B3 BeSe / PBEsol, quasi-harmonic to first order, at constant pressure, with the electrons' part, if any / heat capacity at constant pressure at 300 K by PBEsol 39.8 J/(mol K)
Ho2AlGe2 (Immm, orthorhombic) / PBEsol, quasi-harmonic to first order, at constant pressure, with the electrons' part, if any / heat capacity at constant pressure at 300 K by PBEsol 122.5 J/(mol K)
PbMgO3 (R3c) / PBEsol, quasi-harmonic to first order, at constant pressure, with the electrons' part, if any / heat capacity at constant pressure at 300 K by PBEsol 101.0 J/(mol K)
Mo5Ge3C (P63/mcm) / PBEsol, quasi-harmonic to first order, at constant pressure, with the electrons' part, if any / heat capacity at constant pressure at 300 K by PBEsol 206.1 J/(mol K)
half-Heusler ZrRuSb / PBEsol, quasi-harmonic to first order, at constant pressure / heat capacity at constant pressure at 300 K by PBEsol 75.3 J/(mol K)
BaTaNbO6 (P-6, hexagonal) / PBEsol, quasi-harmonic to first order, at constant pressure, with the electrons' part, if any / heat capacity at constant pressure at 300 K by PBEsol 173.7 J/(mol K)
TiP-type ZrP / PBEsol, quasi-harmonic to first order, at constant pressure / heat capacity at constant pressure at 300 K by PBEsol 44.8 J/(mol K)
La4Ge3 (I-43d, cubic) / PBEsol, quasi-harmonic to first order, at constant pressure, with the electrons' part, if any / heat capacity at constant pressure at 300 K by PBEsol 174.3 J/(mol K)
SmPaN2 (R-3m, rhombohedral) / PBEsol, quasi-harmonic to first order, at constant pressure, with the electrons' part, if any / heat capacity at constant pressure at 300 K by PBEsol 88.4 J/(mol K)
NdScNi4 (F-43m, cubic) / PBEsol, quasi-harmonic to first order, at constant pressure, with the electrons' part, if any / heat capacity at constant pressure at 300 K by PBEsol 147.0 J/(mol K)
Ti3NbCN3 (R3m) / PBEsol, quasi-harmonic to first order, at constant pressure / heat capacity at constant pressure at 300 K by PBEsol 152.0 J/(mol K)
ZrPtSi (Pnma, orthorhombic) / PBEsol, quasi-harmonic to first order, at constant pressure, with the electrons' part, if any / heat capacity at constant pressure at 300 K by PBEsol 69.0 J/(mol K)
LaRh5Pd2Ga9 (I4mm, tetragonal) / PBEsol, quasi-harmonic to first order, at constant pressure, with the electrons' part, if any / heat capacity at constant pressure at 300 K by PBEsol 418 J/(mol K)
YCuSi (P6_3/mmc, hexagonal) / PBEsol, quasi-harmonic to first order, at constant pressure, with the electrons' part, if any / heat capacity at constant pressure at 300 K by PBEsol 70.8 J/(mol K)
LiAg (Pnma) / PBEsol, quasi-harmonic to first order, at constant pressure / heat capacity at constant pressure at 300 K by PBEsol 47.4 J/(mol K)
Nb4WSnC4 (P-6m2, hexagonal) / PBEsol, quasi-harmonic to first order, at constant pressure / heat capacity at constant pressure at 300 K by PBEsol 195 J/(mol K)
CaCu2Si2 (I4/mmm, tetragonal) / PBEsol, quasi-harmonic to first order, at constant pressure, with the electrons' part, if any / heat capacity at constant pressure at 300 K by PBEsol 116.0 J/(mol K)
L21 Pd2HfAl / PBEsol, quasi-harmonic to first order, at constant pressure / heat capacity at constant pressure at 300 K by PBEsol 100.0 J/(mol K)
Li2MnZr2Br12 (P-31m) / PBEsol, quasi-harmonic to first order, at constant pressure, with the electrons' part, if any / heat capacity at constant pressure at 300 K by PBEsol 428 J/(mol K)
Zr4Sb3 (I-43d, cubic) / PBEsol, quasi-harmonic to first order, at constant pressure, with the electrons' part, if any / heat capacity at constant pressure at 300 K by PBEsol 173.6 J/(mol K)
Th4Si3 (I-43d) / PBEsol, quasi-harmonic to first order, at constant pressure, with the electrons' part, if any / heat capacity at constant pressure at 300 K by PBEsol 169.4 J/(mol K)
rock salt LaS (Fm-3m, cubic) / PBEsol, quasi-harmonic to first order, at constant pressure, with the electrons' part, if any / heat capacity at constant pressure at 300 K by PBEsol 48.0 J/(mol K); vs experiment: heat capacity 11.498 cal/(mol K) (298 K)
B1 LaSe / PBEsol, quasi-harmonic to first order, at constant pressure, with the electrons' part, if any / heat capacity at constant pressure at 300 K by PBEsol 49.8 J/(mol K); vs experiment: heat capacity 11.757 cal/(mol K) (298 K)
NaZr3TiN5 (C2/m, monoclinic) / PBEsol, quasi-harmonic to first order, at constant pressure, with the electrons' part, if any / heat capacity at constant pressure at 300 K by PBEsol 201 J/(mol K)